La3UO6Cl3 in P63/m / DFT-r2SCAN (remark: without LO-TO splitting) / highest-frequency Γ mode without LO–TO splitting: 704 cm-1
KNa2PO4 in I-42m / DFT-HSE06 / computed VBM–CBM gap: 6.16 eV
ε-Ag3Sn in Pmmn / PBEsol + spin-orbit coupling / plasma energy ħω_p along a: 7.1 eV / Drude plasma frequency along b: 6.4 eV / plasma energy along the c axis: 6.0 eV
AuCsBr2Cl in I4/mmm / r²SCAN+rVV10 shifted to the HSE06 gap / photon energy at which the direct absorption coefficient reaches 10 μm⁻¹: 0.85 eV / photovoltaic efficiency limit of a 0.5 μm film from direct optical transitions: 24.1 %
Pb2Pt in I4/mcm / DFT-r2SCAN / elastic stiffness C11: 114 GPa / elastic stiffness C12: 65.4 GPa / elastic stiffness C13: 64.4 GPa / elastic stiffness C33: 132 GPa / elastic stiffness C44: 8.9 GPa / elastic stiffness C66: 15.8 GPa
ZnMg5O6 in C2/m, at T = 600 K / DFT-r2SCAN / cutoff frequency for 50% of the phonon heat transport in 100 nm grains: 195 cm-1 / cutoff frequency for 90% of the phonon heat transport in 100 nm grains: 455 cm-1
ordered Cs0.2K0.8H in C2/m, biaxially strained by -1% in the (001) plane / DFT-PBEsol / mean atomic volume: 23.4 Å³/atom
TiZrN in Pmmn / DFT-r2SCAN / net magnetic moment μ: 0.00 Bohr magnetons per atom
SnPbSr2O6 in P2_1/c, neutral Sn vacancy (V(Sn)), supercell of 40 atoms / DFT-r2SCAN / net μ_spin per cell: 4 Bohr magnetons / maximum atom-resolved spin moment: 0.649 Bohr magnetons
Sr6BP5O20 in I-4c2, at T = 300 K / DFT-r2SCAN / cutoff frequency for 50% of the phonon heat transport in 100 nm grains: 50 cm-1 / cutoff frequency for 90% of the phonon heat transport in 100 nm grains: 409 cm-1
Zr2Pt2GaBi in I-42d / DFT-r2SCAN / VB1–VB2 splitting: 0.00 eV
Al2B2P3Sb in R3m / PET-OMAD-S (machine-learned potential) / c44: 43.35 GPa / νH: 0.265 / calculated Vickers hardness (empirical relation): 8.155 GPa / vL (polycrystal): 7.000 km s⁻¹ / aggregate shear-wave velocity VS: 3.959 km s⁻¹ / elastic-constant Debye temperature TD: 505.0 K
Ga6Au2Pd in Immm / DFT-r2SCAN / shear modulus μ: 19.3 GPa / Young modulus: 53.8 GPa / Poisson's ratio: 0.39 / ρ: 9.23 g/cm³ / bulk modulus B: 84.1 GPa / universal elastic anisotropy index: 0.67
CdAs2 in I4_122 / PET-OMat-S (machine-learned potential) / κl,avg (300 K): 1.916 W/m·K / lattice thermal conductivity κ⊥ (normal to c) at room temperature: 1.427 W/m·K / c-axis phonon thermal conductivity κph at room temperature: 2.896 W/m·K / κl,avg (300 K, no isotope scattering): 1.925 W/m·K
CaBe2Ge2-type Ni2LaAs2 / DFT-r2SCAN / average frequency weighted by the La partial VDOS: 111 cm-1 / average frequency weighted by the Ni partial VDOS: 152 cm-1 / average frequency weighted by the As partial VDOS: 172 cm-1
RuCo2Zr6 in Immm / DFT-r2SCAN / ρλ along the worst axis: 21.7 ×10⁻¹⁶ Ω m²